{"formula": "titanium arsenide Ti2As", "sg": "I4/mmm", "xc": "PET-OMat-S (machine-learned potential)", "lowest optical phonon at the zone centre (negative if imaginary) [cm⁻¹]": 113.9}
{"formula": "barium platinum selenide BaPtSe", "sg": "P63/mmc", "xc": "r2SCAN", "lowest optical phonon at the zone centre (negative if imaginary) [cm⁻¹]": 39.93}
{"formula": "Zn2Hg2Se3Te", "sg": "Pm", "xc": "r2SCAN", "lowest optical phonon at the zone centre (negative if imaginary) [cm⁻¹]": 14.66}
{"formula": "Mo2LaB2N", "sg": "I4/mmm", "xc": "PET-OMAD-S (machine-learned potential)", "lowest optical phonon at the zone centre (negative if imaginary) [cm⁻¹]": 92.16}
{"formula": "cesium potassium sodium selenide CsKNa2Se2", "sg": "P4mm", "xc": "PBEsol", "lowest optical phonon at the zone centre (negative if imaginary) [cm⁻¹]": 59.72, "mean electronic relative permittivity": 4.128, "mean lattice thermal conductivity at 300 K [W/(m K)]": 0.758, "lattice thermal conductivity across the c axis at 300 K [W/(m K)]": 0.903, "lattice thermal conductivity along the c axis at 300 K [W/(m K)]": 0.469, "mean lattice thermal conductivity at 300 K with a single isotope of each element [W/(m K)]": 0.759}
{"formula": "SnGe", "sg": "P3m1", "xc": "PET-OMat-S (machine-learned potential)", "lowest optical phonon at the zone centre (negative if imaginary) [cm⁻¹]": 32.94}
{"formula": "palladium phosphide Pd2P", "sg": "Fm-3m", "xc": "r2SCAN", "lowest optical phonon at the zone centre (negative if imaginary) [cm⁻¹]": 157.1, "electron-phonon coupling constant λ": 0.852, "electrons' mean free path at 300 K [nm]": 4.350}
{"formula": "lead titanium fluoride Pb2TiF8", "sg": "C2/m", "xc": "rVV10", "lowest optical phonon at the zone centre (negative if imaginary) [cm⁻¹]": 60.96}
{"formula": "ScYCTe", "sg": "P-6m2", "xc": "HISS", "lowest optical phonon at the zone centre (negative if imaginary) [cm⁻¹]": 78.75}
{"formula": "La4N2S3", "sg": "C2/c", "case": "+3% uniaxial strain along [010]", "xc": "r2SCAN", "lowest optical phonon at the zone centre (negative if imaginary) [cm⁻¹]": 71.95, "mean electronic relative permittivity": 6.295, "long-wavelength refractive index (mean over directions)": 2.509}
{"formula": "Hf-Mo-Ni compound Hf2MoNi", "sg": "P4/mmm", "case": "in the unit cell of Hf2MoPd", "xc": "r2SCAN", "remark": "doubtful: differences from other cells or methods may come from unequal k-meshes, smearings or other settings", "lowest optical phonon at the zone centre (negative if imaginary) [cm⁻¹]": 67.86}
{"formula": "HfMg2S3O", "sg": "Cm", "xc": "MACE-MPA-0 (machine-learned potential)", "lowest optical phonon at the zone centre (negative if imaginary) [cm⁻¹]": 86.58}
{"formula": "Ta-Nb-Mo-Al compound TaNbMoAl", "sg": "P4mm", "xc": "MACE-MPA-0 (machine-learned potential)", "lowest optical phonon at the zone centre (negative if imaginary) [cm⁻¹]": 97.85}
{"formula": "Na3SH", "sg": "Pm-3m", "xc": "PBEsol", "remark": "doubtful", "lowest optical phonon at the zone centre (negative if imaginary) [cm⁻¹]": 123.6}
{"formula": "vulcanite copper(II) telluride", "sg": "Pmmn", "case": "+4.5% biaxial strain parallel to (001)", "xc": "rVV10", "lowest optical phonon at the zone centre (negative if imaginary) [cm⁻¹]": 65.89}
{"formula": "InGa2BN4", "sg": "Pm", "xc": "MACE-MPA-0 (machine-learned potential)", "lowest optical phonon at the zone centre (negative if imaginary) [cm⁻¹]": -353.1}
{"formula": "V-Zn-Al-Ga compound V3Zn6Al2Ga", "sg": "C2/m", "xc": "r2SCAN", "lowest optical phonon at the zone centre (negative if imaginary) [cm⁻¹]": 122.5}
{"formula": "W-Rh-Ag compound W2RhAg", "sg": "I4/mmm", "xc": "HSE06", "lowest optical phonon at the zone centre (negative if imaginary) [cm⁻¹]": 94.09}
{"formula": "silver copper thallium sulfide AgCuTl2S4", "sg": "I-42m", "case": "+3.6% biaxial strain parallel to (001)", "xc": "r2SCAN", "lowest optical phonon at the zone centre (negative if imaginary) [cm⁻¹]": 43.78}
{"formula": "Ni-Cu-Sn compound NiCuSn4", "sg": "P4/mmm", "case": "+2.4% [110]/[001] shear strain", "xc": "SevenNet-0 (machine-learned potential)", "lowest optical phonon at the zone centre (negative if imaginary) [cm⁻¹]": 37.51}
{"formula": "magnesium copper zinc oxide MgCuZn4O6", "sg": "P3", "xc": "SevenNet-l3i5 (machine-learned potential)", "lowest optical phonon at the zone centre (negative if imaginary) [cm⁻¹]": 80.87}
{"formula": "GeHfO3", "sg": "R3m", "xc": "PET-MAD-S 1.6+D3(BJ) (machine-learned potential)", "lowest optical phonon at the zone centre (negative if imaginary) [cm⁻¹]": 169.6, "mean lattice thermal conductivity at 300 K [W/(m K)]": 7.979, "lattice thermal conductivity across the c axis at 300 K [W/(m K)]": 9.133, "lattice thermal conductivity along the c axis at 300 K [W/(m K)]": 5.671, "mean lattice thermal conductivity at 300 K with a single isotope of each element [W/(m K)]": 8.053}
{"formula": "Ba-Pd-Ag-Zn compound BaPdAgZn", "sg": "R3m", "xc": "HSE06", "lowest optical phonon at the zone centre (negative if imaginary) [cm⁻¹]": 53.41}
{"formula": "Cs2MgSiS4", "sg": "I-42m", "xc": "PBEsol", "lowest optical phonon at the zone centre (negative if imaginary) [cm⁻¹]": 34.60, "mean electronic relative permittivity": 4.232, "long-wavelength refractive index (mean over directions)": 2.057, "birefringence (extraordinary less ordinary index)": 0.101}
{"formula": "Cu2AlBSe4", "sg": "I-4", "case": "+1.5% uniaxial strain along [001]", "xc": "PET-MAD-S 1.6 (machine-learned potential)", "lowest optical phonon at the zone centre (negative if imaginary) [cm⁻¹]": 69.46}
{"formula": "Ga4BAs3Sb2", "sg": "Cm", "xc": "PBEsol", "lowest optical phonon at the zone centre (negative if imaginary) [cm⁻¹]": 51.97}
{"formula": "TiNiIrAl", "sg": "F-43m", "case": "at 8 GPa", "xc": "HSE06", "lowest optical phonon at the zone centre (negative if imaginary) [cm⁻¹]": 137.7}
{"formula": "Zn2BC2", "sg": "I4/mmm", "xc": "PET-OMat-S (machine-learned potential)", "lowest optical phonon at the zone centre (negative if imaginary) [cm⁻¹]": 121.5}
{"formula": "V-Al compound V5Al", "sg": "Cmmm", "case": "pressurized to 15 GPa", "xc": "HISS", "lowest optical phonon at the zone centre (negative if imaginary) [cm⁻¹]": 169.9}
{"formula": "MoW3Se2Te6", "sg": "P3m1", "case": "[1-100] axis strained uniaxially by -1.2%", "xc": "rVV10", "lowest optical phonon at the zone centre (negative if imaginary) [cm⁻¹]": 14.75}
{"formula": "Sr-Pd-In compound Sr2Pd3In", "sg": "R-3m", "xc": "HSEsol", "lowest optical phonon at the zone centre (negative if imaginary) [cm⁻¹]": 61.53}
{"formula": "Mg-Sc-Ti compound MgScTi", "sg": "P4/nmm", "xc": "PBEsol", "lowest optical phonon at the zone centre (negative if imaginary) [cm⁻¹]": 99.17}